First-principles data

Hf3AuCN (P-3m1) was studied in DFT (r2SCAN), where its Re ε_r at 633 nm wavelength equals -5.0 and its imaginary relative permittivity (2nk) at 633 nm equals 16. Within DFT (r2SCAN), orthorhombic Ni₃Sc₂ (No. 71) is found to have a lightness (L*) of 80, a CIELAB red-green coordinate a* of 2, a b* of 2 and a CIELAB chroma C* of 3. monoclinic Cs₂Sc₂Se₆Ti (No. 12) was studied in r²SCAN+rVV10, where its E_hull equals 24 meV atom⁻¹, its atomization energy per atom equals 4.55 eV/atom and its volumetric mass density equals 4.50 g cm⁻³. Within r²SCAN+rVV10, P6/mmm MgB₂(101̄1)/Pm3̄m YMg(110) is found to have a work of separation of 2.44 J/m^2, a shortest nearest-neighbour distance across the interface of 2.36 Å and a contact potential difference Φ(MgB₂) − Φ(YMg) of -0.09 eV. P-type conduction in trigonal N₂STh₂ (No. 164) was studied in HSE06+SOC, where its thermopower at 900 K for a doping level of 1e+18 cm⁻³ equals 729 μV/K, its thermopower at 900 K for a doping level of 1e+19 cm⁻³ equals 531 μV/K, its thermopower at 900 K for a doping level of 1e+20 cm⁻³ equals 332 μV/K and its thermopower at 900 K for a doping level of 1e+21 cm⁻³ equals 137 μV/K. A H interstitial defect (Hᵢ) in wurtzite BeTe (in the growth that favours it most) was studied in r²SCAN with HSE06 band edges, where its formation energy (charge +1, Fermi level at VBM) equals 1.68 eV, its formation energy (charge 0, Fermi level at VBM) equals 2.70 eV and its formation energy (charge -1, Fermi level at VBM) equals 3.02 eV. antifluorite Mg₂Pb was studied in HSE06+D3, where its B_0 equals 48 GPa. As measured, it has a bulk modulus of 38.6 GPa (Voigt average from measured stiffnesses). Within DFT (r2SCAN), the (112) face of monoclinic Be₂InN₅Si₂ (No. 5) (remark: may be polar) is found to have a specific surface energy of 2.57 J/m^2. Within r²SCAN+rVV10, C6H18HgMnN4Sb2Se5 (P-1) is found to have a layer exfoliation energy of 18.9 meV/Å^2, an exfoliation energy per atom of 20 meV atom⁻¹, a monolayer ionization potential of 3.84 eV and an electron affinity of the monolayer of 2.20 eV. cubic Co₆InSc₁₂ (No. 204) was studied in DFT (r2SCAN) (remark: metallic, and in good metals electrons carry most of the heat), where its Pugh ratio (K/G) equals 1.80, its longitudinal elastic wave velocity (v_l) equals 5.32 km/s, its shear sound velocity equals 3.00 km/s, its v_m equals 3.34 km/s, its Debye temperature equals 372 K and its minimum phonon thermal conductivity equals 0.88 W/mK. A Ge substitutional on Y next to a H interstitial defect (Ge_Y–Hᵢ) in cubic O₃Y₂ (No. 206) was studied in hybrid DFT (HSE06) (remark: some electrons of Ge_Y–H_i(-4) may be the host's own; some electrons of Ge_Y(-3) may be the host's own), where its binding energy E_b ((Ge_Y-Hᵢ)′′′′ from Ge_Y′′′ + Hᵢ′, > 0 is attractive) equals -0.70 eV. Within r²SCAN+DMFT at 600 K with a fixed double counting, paramagnetic, with an assumed rate for phonons, L21 Co₂FeSi is found to have a DFT+DMFT thermopower S(600 K) of -45.9 μV/K. Within r²SCAN+rVV10, Os(0001) on top of V-terminated SrVO₃(001) is found to have a work of separation of 1.85 J/m^2, an adhesion work (no more than twice the surface energy of the metal) of 1.85 J/m^2, a θ_c of 119 deg and an interface spacing of 2.08 Å. A Sb substitutional on Te (Sb_Te) in orthorhombic GeTe₄Zr (No. 36) (site 4a at 0 0.48 0.47, in the growth that favours it most) was studied in r²SCAN+rVV10 with HSE06 band edges, where its formation energy (charge 0, Fermi level at VBM) equals 0.91 eV and its formation energy (charge -1, Fermi level at VBM) equals 0.98 eV. tetragonal GaNi₂Ti (No. 123) was studied in DFT (PBEsol), where its B_0 equals 171 GPa. alpha-NbO2 (I41/a) (on the r2SCAN structure) was studied in r²SCAN with independent particles and G0W0's gap, where absorption reaches 1 per μm (remark: by direct transitions alone, 0.20 eV above the indirect gap), where its calculated optical (excitonic) gap equals 1.46 eV. In the lab, it shows a band gap of 0.88 eV.